| Compound | Symmetry | Method | Result |
|---|---|---|---|
| TiMnAs2 | P-3m1 | r2SCAN meta-GGA | interband ε_2 at 3 eV 13; interband ε_2 at 5 eV 9.6 |
| MoMnIr2 | P4/mmm | r2SCAN meta-GGA | interband ε_2 at 0.5 eV 36; interband ε_2 at 0.75 eV 31; interband ε_2 at 1 eV 31; interband ε_2 at 1.25 eV 34; interband ε_2 at 1.5 eV 41; interband ε_2 at 2 eV 46 |
| PtAg3Au4 | Immm | r2SCAN meta-GGA | interband ε_2 at 3 eV 6.3; interband ε_2 at 5 eV 4.7 |
| SrLaSn6 | P4/mmm | r2SCAN meta-GGA | interband ε_2 at 0.5 eV 83; interband ε_2 at 0.75 eV 77; interband ε_2 at 1 eV 70; interband ε_2 at 1.25 eV 49; interband ε_2 at 1.5 eV 38; interband ε_2 at 2 eV 19 |
| Sr2IrCuC | P4/mmm | r2SCAN meta-GGA | interband ε_2 at 3 eV 6.5; interband ε_2 at 5 eV 3.2 |
| La2Rh3ZnAs4 | P-4m2 | r2SCAN meta-GGA | interband ε_2 at 0.5 eV 41; interband ε_2 at 0.75 eV 27; interband ε_2 at 1 eV 24; interband ε_2 at 1.25 eV 20; interband ε_2 at 1.5 eV 16; interband ε_2 at 2 eV 12 |
| NbRhIrZn | F-43m | r2SCAN meta-GGA | interband ε_2 at 0.5 eV 51; interband ε_2 at 0.75 eV 41; interband ε_2 at 1 eV 25; interband ε_2 at 1.25 eV 18; interband ε_2 at 1.5 eV 19; interband ε_2 at 2 eV 24 |
| La2MgPt2Zn3 | Cm | r2SCAN meta-GGA | interband ε_2 at 3 eV 12; interband ε_2 at 5 eV 6.3 |
| FeAgZn4 | P4/mmm | r2SCAN meta-GGA | interband ε_2 at 3 eV 17; interband ε_2 at 5 eV 5.4 |
| SrCaGa2Si2 | P63/mmc | r2SCAN meta-GGA | interband ε_2 at 3 eV 12; interband ε_2 at 5 eV 7.3 |
| Ti2MoCo | Fm-3m | r2SCAN meta-GGA | interband ε_2 at 3 eV 28; interband ε_2 at 5 eV 11 |
| Cu2AuSn | Ama2 | r2SCAN meta-GGA | interband ε_2 at 0.5 eV 90; interband ε_2 at 0.75 eV 50; interband ε_2 at 1 eV 30; interband ε_2 at 1.25 eV 28; interband ε_2 at 1.5 eV 24; interband ε_2 at 2 eV 19 |